Calculated properties

Within r²SCAN, the Bi$_2$(CO$_3$)$_3$ (111) surface (I2$_1$3) (outermost layer 3 O, subsurface 3 O and BiC$_3$O$_3$, from the bulk band edges) is found to have a surface ionization energy of 7.54 eV.
the brookite TiO$_2$ (010) surface (Pbca) (outermost layer O, subsurface Ti, from the bulk band edges) was studied in r²SCAN, where its surface ionization energy equals 7.98 eV. When TiO2 (anatase, I41/amd) is measured, the surface ionisation energy is 7.3 eV (valence band maximum relative to vacuum).
the monoclinic Cu$_2$SiS$_3$ (201) surface (Cc) (outermost layer S, subsurface Si (out of SiS), S (out of CuS) and Cu, from the bulk band edges) was studied in r²SCAN, where its surface ionization energy equals 5.18 eV.
The (10-14) surface of SrZrN2 (R-3m) was studied in r²SCAN, where its surface ionization energy equals 2.98 eV.
the ZrNH (110) surface (F$\bar{4}$3m) (5.3 Å slab) was studied in HSE06, where its surface ionization energy equals 5.08 eV.
Within r²SCAN, the BaAgSeF (102) surface (P4/nmm) (outermost layer AgF, subsurface Se, from the bulk band edges) is found to have a surface ionization energy of 4.23 eV.
the Sr$_3$NF$_3$ (210) surface (Pm$\bar{3}$m) (outermost layer F (out of SrF$_2$), subsurface SrF (out of Sr$_2$NF) and SrF$_2$, from the bulk band edges) was studied in HSE06, where its surface ionization energy equals 3.52 eV.
Within r²SCAN+U, the (10-14) surface of CaFe2Sb2(PO4)6 (R-3) (ending in half a plane of O over 2 O and FeSb, from the bulk band edges) is found to have a surface ionization energy of 8.06 eV.
The (010) surface of Pr2SiO4(CN2) (P-1) (ending in N over O, from the bulk band edges) was studied in r²SCAN (remark: 4f levels left out), where its surface ionization energy equals 6.00 eV.
the Sr$_2$RhRuO$_6$ (10$\bar{1}$4) surface (R$\bar{3}$) (outermost layer half a plane of O, subsurface half a plane of O and Sr$_2$RhRuO$_2$, from the bulk band edges) was studied in r²SCAN, where its surface ionization energy equals 5.24 eV.
Within HSE06, the C$_3$H$_4$KN$_3$OS$_3$ (011) surface (P$\bar{1}$) (outermost layer H (out of HN), subsurface S (out of HS), H (out of HS), N (out of HN) and C, from the bulk band edges) is found to have a surface ionization energy of 6.20 eV.
the Ca$_2$MnF$_6$ (0001) surface (P$\bar{3}$m1) was studied in r²SCAN+U, where its surface ionization energy equals 6.55 eV.